Calculated properties

DyRu₄B₄ in I4₁/acd, No. 142 was studied in DFT-r2SCAN, where its Dy 5d PDOS per atom integrated over occupied states equals 2.0, its mean energy of the filled dysprosium 5d states measured from the Fermi level equals -2.97 eV, its Ru 4d PDOS per atom integrated over occupied states equals 7.2, its mean energy of the filled ruthenium 4d states measured from the Fermi level equals -2.83 eV, its B 2p PDOS per atom integrated over occupied states equals 2.4 and its mean energy of the filled boron 2p states measured from the Fermi level equals -4.24 eV.
Within DFT-r2SCAN, wurtzite-derived Zn₃WN₄ is found to have a 11 component of the elastic stiffness tensor in Voigt notation of 257 GPa, a 12 component of the elastic stiffness tensor in Voigt notation of 123 GPa, a 13 component of the elastic stiffness tensor in Voigt notation of 107 GPa, a 22 component of the elastic stiffness tensor in Voigt notation of 253 GPa, a 23 component of the elastic stiffness tensor in Voigt notation of 105 GPa and a 33 component of the elastic stiffness tensor in Voigt notation of 276 GPa.